Computed values

* LiSnF3 (R3m): HSE06+D3 unit-cell volume (hexagonal axes) 195.6 Å³, number of atoms in the cell 15
* YAu5 (F-43m): AM05+U cell volume V 451.9 Å³, number of atoms in the cell 24, volume per atom 18.83 Å³
* MnCo2Ni2Pt3 (Cm): MACE-MPA-0 (machine-learned potential) unit cell volume (Z = 2) 211.9 Å³
* CaZnO2 (R3m): DFT (PBEsol) unit-cell volume (hexagonal axes, 12 atoms) 173.6 Å³
* Ca2Ni3CuGaSi (P3m1): hybrid DFT (HSE06) unit cell volume (8 atoms) 141.5 Å³, volume per atom 17.68 Å³
* LuNiSi3 (Cmmm): r2SCAN+D4 unit cell volume 309.4 Å³, number of formula units Z 4
* VMoN2 (P-3m1): DFT (PBE) volume of the conventional unit cell 37.48 Å³, number of atoms in the cell 4, volume per atom 9.370 Å³
* Ag2GaAlTe4 (Fmm2): DFT (r2SCAN) conventional cell volume 982.0 Å³, number of formula units Z 4
* CoNiAl5 (Cm): DFT (PBE) cell volume (14 atoms) 194.2 Å³
* TmIr (Pm-3m): DFT (r2SCAN) cell volume (2 atoms) 37.80 Å³, volume per atom 18.90 Å³
* AlBN2 (Aem2): r2SCAN+rVV10 conventional cell volume 161.4 Å³, number of atoms in the cell 16
* Rb3Bi3Te2SSe3 (Cm): DFT (r2SCAN) volume of the unit cell 816.1 Å³, number of atoms in the cell 24